Computed values

Formula	Space group	Method	Result
Tl₂UTe₃O₁₂	No. 166	DFT-r2SCAN	Tl 6s electron count per atom (filled states) 1.9; centroid of the occupied Tl 6s PDOS (EF = 0) -5.42 eV; Tl 6p electron count per atom (filled states) 0.4; centroid of the occupied Tl 6p PDOS (EF = 0) -4.93 eV; U 6d electron count per atom (filled states) 1.5; centroid of the occupied U 6d PDOS (EF = 0) -5.54 eV
Tl2Mg(SeO4)2·6H2O	P21/c	DFT-r2SCAN	Tl 6s electron count per atom (filled states) 2.0; mean energy of the filled thallium 6s states measured from the valence band edge -2.22 eV; Tl 6p electron count per atom (filled states) 0.4; mean energy of the filled thallium 6p states measured from the valence band edge -2.29 eV; H 1s electron count per atom (filled states) 0.4; mean energy of the filled hydrogen 1s states measured from the valence band edge -6.82 eV
Pd3AuSn	Cmcm	DFT-r2SCAN	Sn 5p electron count per atom (filled states) 2.5; centroid of the occupied Sn 5p PDOS (EF = 0) -4.01 eV
ZrNbN₂	No. 57	DFT-r2SCAN	Zr 4d electron count per atom (filled states) 2.5; centroid of the occupied Zr 4d PDOS (EF = 0) -4.02 eV; Nb 4d electron count per atom (filled states) 3.5; centroid of the occupied Nb 4d PDOS (EF = 0) -3.79 eV; N 2p electron count per atom (filled states) 4.1; centroid of the occupied N 2p PDOS (EF = 0) -5.23 eV
Sr₂PtO₄	No. 64	DFT-r2SCAN	Pt 5d electron count per atom (filled states) 7.6; mean energy of the filled platinum 5d states measured from the valence band edge -4.03 eV; O 2p electron count per atom (filled states) 5.1; mean energy of the filled oxygen 2p states measured from the valence band edge -2.95 eV
La₄GeAsN	No. 63	r2SCAN+rVV10	N 2p electron count per atom (filled states) 3.8; centroid of the occupied N 2p PDOS (EF = 0) -3.34 eV
K₃BaCu₇S₆	No. 12	DFT-r2SCAN	S 3p electron count per atom (filled states) 5.1; mean energy of the filled sulfur 3p states measured from the valence band edge -3.54 eV
Lu₂Zr₂O₇	No. 12	DFT-r2SCAN	O 2p electron count per atom (filled states) 4.9; mean energy of the filled oxygen 2p states measured from the valence band edge -1.73 eV
La₃AuAl₃	No. 12	DFT-r2SCAN	Al 3p electron count per atom (filled states) 2.2; centroid of the occupied Al 3p PDOS (EF = 0) -1.69 eV
Ti₄RhBi₂	No. 140	DFT-r2SCAN	Bi 6p electron count per atom (filled states) 3.8; centroid of the occupied Bi 6p PDOS (EF = 0) -3.03 eV
In₂Ga₇Sn	No. 65	DFT-r2SCAN	In 5s electron count per atom (filled states) 1.2; centroid of the occupied In 5s PDOS (EF = 0) -4.93 eV; In 5p electron count per atom (filled states) 1.6; centroid of the occupied In 5p PDOS (EF = 0) -3.39 eV; Ga 4s electron count per atom (filled states) 1.2; centroid of the occupied Ga 4s PDOS (EF = 0) -5.65 eV
C₅H₆N₂OSe	No. 14	r2SCAN+rVV10	C 2p electron count per atom (filled states) 2.5; mean energy of the filled carbon 2p states measured from the valence band edge -6.14 eV; H 1s electron count per atom (filled states) 0.6; mean energy of the filled hydrogen 1s states measured from the valence band edge -6.77 eV; O 2p electron count per atom (filled states) 4.6; mean energy of the filled oxygen 2p states measured from the valence band edge -4.03 eV
TaW₇	No. 123	DFT-r2SCAN	Ta 5d electron count per atom (filled states) 4.0; centroid of the occupied Ta 5d PDOS (EF = 0) -2.77 eV; W 5d electron count per atom (filled states) 4.9; centroid of the occupied W 5d PDOS (EF = 0) -2.98 eV
LuTeAt	Pmmn	r2SCAN+rVV10	Lu 5d electron count per atom (filled states) 1.9; Lu 4f electron count per atom (filled states) 14; mean energy of the filled lutetium 4f states measured from the valence band edge -5.11 eV; Te 5s electron count per atom (filled states) 1.7; mean energy of the filled tellurium 5s states measured from the valence band edge -10.59 eV; Te 5p electron count per atom (filled states) 4.6
MnNiRuZn	No. 99	DFT-r2SCAN	Zn 3d electron count per atom (filled states) 10; centroid of the occupied Zn 3d PDOS (EF = 0) -7.21 eV
AgNbF₆	No. 148	DFT-r2SCAN	Ag 4d electron count per atom (filled states) 9.9; mean energy of the filled silver 4d states measured from the valence band edge -0.52 eV; Nb 4d electron count per atom (filled states) 2.2; mean energy of the filled niobium 4d states measured from the valence band edge -5.78 eV; F 2p electron count per atom (filled states) 5.5; mean energy of the filled fluorine 2p states measured from the valence band edge -4.29 eV